Simulation summary

We ran r2SCAN on monoclinic Ba6GdNaO24Ti6Zr2 in Cm (remark: the magnetic order is undecided) and found that its total magnetic moment is 7.00 μB/formula unit.
We ran PBEsol on orthorhombic CoCuPt2 in Pmmm and found that its total spin moment is 2.62 μB per formula unit.
When CuSeO4·H2O in P-1 is calculated with r2SCAN, the total magnetic moment is 0.00 μB per formula unit.
We ran PBE on trigonal Mn5Nb5Si6 in P31m (remark: another spin order may be lower) and found that its net magnetic moment is 9.24 μB per formula unit.
We ran LDA on tetragonal C2CrMo in P4/mmm (remark: another spin order may be lower) and found that its net moment per formula unit is 1.55 μB.
When cubic AlGe7 in P-43m is calculated with r2SCAN, the total magnetic moment is 0.00 μB/formula unit.
When cubic AsLi3Se4 in P-43m is calculated with r2SCAN, the net magnetisation per formula unit is 0.00 μB.
When Y2MnIr3Si4 in P-4m2 is calculated with r2SCAN, the total spin moment is 0.00 μB per formula unit.
We ran r2SCAN+D3 on orthorhombic I2Mo in Cmce and found that its total spin moment is 0.00 μB/formula unit.
When tetragonal AsBaMn2N in I4mm is calculated with r2SCAN (remark: another spin order may be lower), the total spin moment per formula unit is 3.56 μB.
When tetragonal Ga4Mn3Ni9 in P4/mmm is calculated with r2SCAN, the magnetic moment is 15.28 μB/formula unit.
We ran r2SCAN on hexagonal GdPdSc in P-62m and found that its magnetic moment is 8.10 μB/formula unit.